Within r²SCAN+rVV10, KAgUS3 (P21/m) is found to have a U local moment of 1.91 μ_B.
Within DFT (r2SCAN), Ni2Rh (Cmcm) is found to have a Rh-site V_zz of 1.29 ×10²¹ V/m² and a Rh-site field-gradient asymmetry parameter of 0.07.
cesium zinc bromide (Cs2ZnBr4) (P21/m, #11) was studied in r²SCAN+rVV10, where its b-axis hole mass m_h,b equals 0.44 m_0, its hole effective mass m_h* at 5° from [100] equals 11 m_0 and its hole effective mass at 5° from the normal to the ab plane equals 16 m_0.
Within DFT (PBEsol), indium gold antimonide (InAuSb2) (Pmm2, #25) (on the lattice of InGaSb2) (remark: doubtful: the cells may differ in a second way, such as a distortion that only some of them made, so their differences needn't come from the stated change; without LO-TO splitting) is found to have a highest phonon wavenumber at q = 0 (without LO–TO splitting) of 129 1/cm.
Within DFT (r2SCAN), ScZrFeCo (F-43m) is found to have an abs. cross section per particle volume (small sphere in water, 400–700 nm) of 12 μm²/μm³ and an abs. cross section per particle volume (small sphere in water, 700–1350 nm) of 3.9 μm²/μm³.
A sheet of NiO was studied in DFT (PBEsol), where its DOS within ~0.2 eV of E_F equals 0.703 states/eV per atom, its spin polarization ratio near the Fermi energy equals -38.33 % and its maximum atom-resolved spin moment equals 0.851 μ_B.
Within DFT (r2SCAN), a neutral Hf vacancy (next to 3 Hf, 1 Mo and 12 V) in Hf-V-Mo compound Hf3V8Mo (Cm, #8) (36-atom cell) is found to have a DOS within ~0.4 eV of E_F of 1.318 states/eV per atom.
gallium arsenide/In0.4375Al0.0625Ga0.5P, coherently strained to (001)-oriented GaAs was studied in HSE06 with spin–orbit coupling, where its E_c(In0.4375Al0.0625Ga0.5P) - E_c(GaAs) equals 0.259 eV, its E_v(GaAs) - E_v(In0.4375Al0.0625Ga0.5P) equals 0.494 eV, its theoretical band gap of GaAs equals 1.304 eV and its theoretical band gap of In0.4375Al0.0625Ga0.5P equals 2.058 eV.
CaGd2O4 (Fd-3m) was studied in DFT (r2SCAN), where its Ca-site V_zz equals 0.00 ×10²¹ V/m², its Gd-site V_zz equals -10.9 ×10²¹ V/m², its Gd-site field-gradient asymmetry parameter equals 0.00, its Gd NQCC (absolute value) equals 333 MHz, its highest-frequency Gd NQR line equals 167 MHz and its O-site V_zz equals 0.017 ×10²¹ V/m².
A neutral Ar interstitial defect in CaGe2P2 (R-3m, #166) (35-atom cell, from the pure elements) was studied in r²SCAN+rVV10, where its ΔE_f equals 5.7 eV.
YInSc2Al2N6 (Cm, #8) was studied in DFT (PBEsol), where its effective mass of electrons equals 0.42 m_0.
Within DFT (r2SCAN), manganese palladium indium phosphide (Mn2Pd4InP) (R-3m, #166) is found to have a ΔH_f of -0.5 eV atom⁻¹.